Computed values

formula; space group; functional; result
orthorhombic AlIn2As2Sb; Imm2; DFT (PBE); unit cell volume (12 atoms) 357.4 Å³
cubic Sn2K2S3; I213; r2SCAN+rVV10; unit-cell volume (28 atoms) 875.0 Å³
K2InH5; P4/mmm; r2SCAN+D3(BJ); unit cell volume (8 atoms) 138.1 Å³
orthorhombic Sn2PbAu4Ag; Pmm2; DFT (PBEsol); unit cell volume (8 atoms) 167.7 Å³
Cu4Ag; I4/m; DFT (PBEsol); unit cell volume (Z = 2) 124.7 Å³
PdPt6Sb; Fm-3m; r2SCAN meta-GGA; "unit-cell volume 506.9 Å³; number of atoms in the cell 32"
hexagonal SnPdSc; P63mc; PET-MAD-S 1.6 (machine-learned potential); "unit cell volume 120.0 Å³; number of formula units Z 2; volume per atom 20.01 Å³"
tetragonal Cd2Mn6CN; P4/mmm; SevenNet-0 (machine-learned potential); "unit-cell volume 129.4 Å³; number of atoms in the cell 10; volume per atom 12.94 Å³"
monoclinic Ga3InN3As; Cm; r2SCAN+D4; volume of the unit cell (Z = 2) 237.2 Å³
monoclinic AlBN2; Cm; DFT (PBE); "conventional cell volume 141.5 Å³; number of atoms in the cell 16"
tetragonal Zn4CdS5; I-4m2; DFT (PBE); "volume of the unit cell 425.4 Å³; number of atoms in the cell 20; volume per atom 21.27 Å³"
Al2PSb; Pmc21; DFT (PBEsol); "conventional cell volume 195.4 Å³; number of formula units Z 2"
orthorhombic Au2AgMg3Ca6; Cmmm; HSE06 hybrid DFT; "volume of the unit cell 674.5 Å³; number of atoms in the cell 24"
rhombohedral SnGe3S4; R-3m; DFT (PBEsol); "conventional cell volume (hexagonal axes) 482.6 Å³; number of formula units Z 3"
monoclinic Pd4Te3SeBr8; Cm; rev-vdW-DF2; volume of the unit cell (Z = 2) 830.4 Å³
rhombohedral ZnBe3SeTe3; R3m; PET-OMAD-S (machine-learned potential); cell volume (hexagonal axes, Z = 3) 533.2 Å³
monoclinic Bi2Se3; C2/m; r2SCAN+D3(BJ); "unit cell volume 290.4 Å³; number of formula units Z 2"
tetragonal TaTiN2; P4/mmm; SevenNet-l3i5 (machine-learned potential); "unit cell volume (Z = 1) 41.04 Å³; volume per atom 10.26 Å³"
tetragonal RuCeB4; P4/mmm; r2SCAN meta-GGA; "cell volume 66.84 Å³; number of formula units Z 1"
hexagonal Nb2MoN3; P-6m2; PET-OMAD-S (machine-learned potential); cell volume V (Z = 1) 62.37 Å³
tetragonal In3Cu12Fe; P4/mmm; r2SCAN meta-GGA; "cell volume V 213.2 Å³; number of formula units Z 1"
rhombohedral GaIn8Mg6; R-3; PET-MAD-S 1.6 (machine-learned potential); "cell volume V (hexagonal axes) 1056 Å³; number of atoms in the cell 45"
tetragonal GaZnLiF6; P42nm; r2SCAN meta-GGA; "volume of the unit cell 193.0 Å³; number of formula units Z 2"
tetragonal Sn12LaCa3; P4/mmm; r2SCAN meta-GGA; "volume of the conventional unit cell 429.8 Å³; number of formula units Z 1"
trigonal BiTa2Cs3O9; P-3m1; HSE06 hybrid DFT; "volume of the unit cell (15 atoms) 214.6 Å³; volume per atom 14.30 Å³"
cubic AlAgCs2Cl6; Fm-3m; MACE-MPA-0 (machine-learned potential); "unit cell volume 1113 Å³; number of atoms in the cell 40"
TaNb2N3; R32; DFT (PBEsol); "unit cell volume (hexagonal axes) 191.7 Å³; number of formula units Z 3; volume per atom 10.65 Å³"
cubic CuS; Fm-3m; DFT-LDA; "cell volume (Z = 4) 108.2 Å³; volume per atom 13.53 Å³"
orthorhombic Ga5N3PAs; Imm2; r2SCAN meta-GGA; "unit cell volume 296.6 Å³; number of formula units Z 2"
monoclinic Sc2YK3S6; C2/m; r2SCAN meta-GGA; "unit cell volume 575.0 Å³; number of formula units Z 2"
monoclinic Zn3Sn2Se2Te3; C2/m; DFT (PBEsol); unit cell volume (Z = 2) 479.0 Å³
monoclinic GeAs; C2/m; r2SCANh; volume of the unit cell (16 atoms) 404.8 Å³